Calculated properties

Within r2SCAN meta-GGA, Pr2Fe2O3S2 (I4/mmm) is found to have a unit-cell volume (Z = 2) of 288.2 Å³.
CrKLaO₃ (Imm2, no. 44) was studied in DFT (PBEsol) (remark: not the ground state), where its conventional cell volume equals 173.2 Å³ and its number of atoms in the cell equals 12.
Within MS0, ZrS (P63mc) is found to have a unit cell volume (4 atoms) of 87.20 Å³.
Within r2SCAN meta-GGA, ScPtGa (Pnma) is found to have a unit cell volume (Z = 4) of 207.1 Å³ and a volume per atom of 17.26 Å³.
GeNiSi (F-43m) was studied in DFT (PBE), where its unit cell volume equals 176.5 Å³ and its number of formula units Z equals 4.
ISbTe (P3m1, no. 156) was studied in HSE06+D3(BJ), where its volume of the conventional unit cell (Z = 1) equals 101.0 Å³.
CdHgSe₂ (P3m1, no. 156) was studied in RPBE, where its cell volume equals 126.8 Å³ and its number of formula units Z equals 1.
Within rev-vdW-DF2, MoSe₃TeV (P3m1, no. 156) is found to have a unit cell volume of 128.9 Å³, a number of atoms in the cell of 6 and a volume per atom of 21.48 Å³.
Sc6RhO12 (R-3) was studied in r2SCAN meta-GGA, where its unit cell volume (hexagonal axes, 57 atoms) equals 641.2 Å³.
Within SevenNet-0 (machine-learned potential), LaNbO₈TaY (C2, no. 5) is found to have a cell volume V of 322.6 Å³ and a number of atoms in the cell of 24.
Within DFT (PBEsol), Al₄Nb₃Ni₁₆Ta (P4̄3m, no. 215) is found to have a volume of the unit cell of 289.6 Å³ and a number of formula units Z of 1.
Within r2SCAN meta-GGA, Ag₂Ga₂La₃NiSn (Cm, no. 8) is found to have a cell volume (Z = 4) of 837.2 Å³ and a volume per atom of 23.26 Å³.